DFT results

| Crystal | Space group | System | expt. | Functional | Result |
|---|---|---|---|---|---|
| Nb2HfC | P63/mmc | - | - | r2SCAN | electronic density of states near the Fermi level (within about 0.2 eV) 0.944 states/eV per atom |
| TlNbO3 | P4mm | - | - | r2SCAN | crystal density 7.12 g/cm^3; formation energy ΔEcp relative to the most competing phases 38 meV atom⁻¹; cohesive energy per atom 5.68 eV per atom |
| Sb5Te4 | C2/m | - | - | PBEsol | crystal density 6.70 g/cm^3; DOS at the Fermi level 0.27 per eV per atom |
| NO2 | P-1 | - | - | r2SCAN+D4 | formation energy -0.20 eV per atom |
| 1T-TiS2 | - | - | - | vdW-DF3-opt2 | exfoliation energy 26.0 meV/Å² |
| AmNiBN | P4/nmm | - | - | r2SCAN | magnetization M 0.00 μ_B/atom |
| galena (PbS) | Fm-3m | (001) facet, 18.0 Å thick | PbS (Fm-3m): surface ionisation energy 5 eV (photoemission threshold) | HSE06 | E_vac − E_VBM 4.86 eV |
| NaPt3B | P6/mmm | Se(B) defect, with 25% selenium | - | r2SCAN | electronic density of states near the Fermi level (within about 0.4 eV) 0.316 states/eV per atom |